{"formula": "Ga2TeS2", "sg": "I41md", "case": "Si on Ga's site", "xc": "hybrid DFT (HSE06)", "transition level ε(+/−) measured from the VBM [eV]": 2.29, "transition level ε(+/−) measured down from the CBM [eV]": 0.73}
{"formula": "Ni6Ir", "sg": "Cmcm, #63", "xc": "DFT (r2SCAN)", "calculated density [g/cm3]": 11.58, "decomposition energy ΔEd (compound minus competing phases) [meV atom⁻¹]": 31, "atomisation energy per atom [eV/atom]": 4.98, "Fermi-level density of states [per eV per atom]": 1.21}
{"formula": "K2MnCl2F2", "sg": "I4/mmm, #139", "xc": "r2SCAN+U", "n-type DOS effective mass [m0]": 0.48, "Nc at 300 K [cm⁻³]": 8.4e+18, "splitting between the lowest CB and the next like-spin CB [eV]": 0.37, "hole mass [m0]": 6.2, "density of states effective mass of holes [m0]": 5.4, "VB effective density of states at 300 K [cm⁻³]": 3.2e+20}
{"formula": "ordered Ga0.5Al0.5N", "sg": "R3m, #160", "xc": "DFT (PBEsol)", "lowest q = 0 optical phonon frequency ν_opt (minus sign if imaginary) [cm⁻¹]": 175.4, "directionally averaged lattice thermal conductivity κL at 300 K [W/(m·K)]": 143.7, "300 K lattice thermal conductivity (LTC) transverse to the c axis [W/(m·K)]": 162.1, "c-axis component of the lattice thermal conductivity tensor at 300 K [W/(m·K)]": 106.8, "orientation-averaged phonon thermal conductivity at 300 K for isotopically pure material [W/(m·K)]": 155.8}
{"formula": "Mg3ZnO4", "sg": "Pmmm", "case": "interstitial O", "xc": "r2SCAN with HSE06 band edges", "number of unpaired electrons in the 0 charge state": 0.00, "number of unpaired electrons in the -1 charge state": 1, "number of unpaired electrons in the -2 charge state": 0.00}
{"formula": "BiCrSnO6", "sg": "P42nm", "case": "at 600 K", "xc": "r2SCAN+U", "lattice thermal conductivity along the a axis within a single 100 nm grain [W/(m·K)]": 6.0, "lattice thermal conductivity along the b axis within a single 100 nm grain [W/(m·K)]": 6.0, "c-axis lattice thermal conductivity of a single 100 nm grain [W/(m·K)]": 5.3}
{"formula": "ZnGe2Br6", "sg": "C2/c, #15", "xc": "r2SCAN+rVV10", "hole effective mass at 4° from the c axis [m0]": 0.42, "hole effective mass along the b axis [m0]": 0.98, "m* of holes at 4° from the normal to (100) [m0]": 1.3}
{"formula": "Zr6CuBi2", "sg": "P-62m, #189", "xc": "DFT (r2SCAN)", "EFG tensor eigenvalue Vzz for Cu [×10²¹ V/m²]": -0.33, "asymmetry parameter of the electric field gradient at Cu": 0.00, "Cu quadrupolar coupling magnitude [MHz]": 1.76, "max. NQR freq. (Cu) [MHz]": 0.880, "EFG tensor eigenvalue Vzz for Bi [×10²¹ V/m²]": 7.85, "asymmetry parameter of the electric field gradient at Bi": 0.00}
{"formula": "Nd2HfBO2N3", "sg": "Pnma", "xc": "DFT (r2SCAN)", "formation energy from the elements [eV/atom]": -2.17}
{"formula": "Nb2CrMn5B2", "sg": "P4/mbm, #127", "xc": "DFT (r2SCAN)", "B 2p orbital occupancy per atom": 2.8, "boron 2p band centre (filled states only, Fermi level at zero) [eV]": -3.90}
{"formula": "TaSbRh6", "sg": "P4/mmm, #123", "case": "1 + 1 superlattice", "xc": "r2SCAN+rVV10", "remark": "doubtful: it includes the strain energy of another functional's geometry", "formation energy from the elements [eV/atom]": -0.48}
{"formula": "Sr3Ga2Si2", "sg": "Immm, #71", "xc": "DFT (r2SCAN)", "worst-axis resistivity scaling figure of merit ρ0 × λ [×10⁻¹⁶ Ω m²]": 251}